Calculations on TiAgCuRu intermetallic (space group P4mm) with DFT (PBEsol) yield a direction-averaged ρλ of 21.30 10⁻¹⁶ Ω m², a ρ_0λ within the basal plane of 22.35 10⁻¹⁶ Ω m², a ρ_0λ along c of 19.46 10⁻¹⁶ Ω m², an isotropic Poisson ratio (VRH) of 0.336, a longitudinal sound velocity v_l (polycrystalline) of 5.221 km s⁻¹ and a transverse acoustic velocity v_T in polycrystalline form of 2.595 km s⁻¹.
Calculations on Ti2WB2P2 (space group P63/mmc) (no spin) with DFT (r2SCAN) yield an enthalpy of formation of -0.95 eV/atom.
With DFT (r2SCAN), we obtain for Sb2(AsO4)(PO4) (space group Pm) a hole effective mass in the heaviest direction of 3.68 m_0, an energy separation to the next band at the valence band maximum of 0.26 eV, a smallest vertical gap to the next band up among states near the conduction band edge of 0.69 eV, a smallest energy separation to the next band among states near the valence band maximum of 0.22 eV, a splitting between the spin-up and spin-down conduction band minima of 0.00 eV and a magnitude of the exchange splitting of the valence band edge of 0.00 eV.
With hybrid DFT (HSE06), we obtain for Ca2SnSe4 (calcium tin selenide) (space group Cmmm) a calculated E_g of 1.19 eV.
Calculations on CoAgAl3 intermetallic (space group P3m1) with PET-OMat-S (machine-learned potential) yield an enthalpy of formation of -0.28 eV/atom.
Calculations on As2 Ge1 S1 (space group Pmn21) with hybrid DFT (HSE06) yield a calculated E_g (direct) of 0.95 eV.
With r2SCANh, we obtain for F2 Hg1 K4 O2 (space group I4/mmm) a calculated E_g (direct) of 3.44 eV and a calculated density of 3.93 g cm⁻³.
Calculations on Ca2Ir2Si (calcium iridium silicide) (space group C2/c) with DFT (r2SCAN) yield a compression modulus of 106 GPa.
With DFT (PBEsol), we obtain for B1 CaSe a length of lattice vector a of 5.867 Å, a calculated density of 3.915 g cm⁻³, a ⟨d_NN⟩ of 2.934 Å, a shortest Se–X distance (X in the first shell) of 2.934 Å and a distance from selenium to the furthest atom in its first coordination sphere of 2.934 Å. When it is measured, a = 5.92 Å (cF8) and the density is 3.82 g/cm³.
With r2SCAN+rVV10, we obtain for NaTlTe2 (sodium thallium telluride) (space group P63/mmc) a mean atomic volume of 35.3 Å^3/atom.
With SevenNet-0 (machine-learned potential), we obtain for TiRuO4 (titanium ruthenium oxide) (space group P-421m) (remark: without LO-TO splitting) a top zone-centre optical mode of 704 cm^-1.
Calculations on ScP2 (space group P6/mmm) with WC yield a calculated E_g of 0.00 eV.
With DFT (r2SCAN), we obtain for ZrCoNiAl intermetallic (space group F-43m) a magnetization M of 0.50 μB/atom.
Calculations on TaTiC2 (space group P4/mmm) (1 + 1 superlattice) with PET-OMAD-S (machine-learned potential) yield a mean atomic volume of 10.4 Å^3/atom.
Calculations on CaGe2 (calcium germanide) (space group P-3m1) with DFT (LDA) yield a frequency of the lowest Γ-point optical mode (negative values denote imaginary frequencies) of 163.0 cm^-1.
With PET-MAD-S 1.6 (machine-learned potential), we obtain for Pb2MgSe2Te (space group I4/mmm) an enthalpy of formation of -0.79 eV/atom.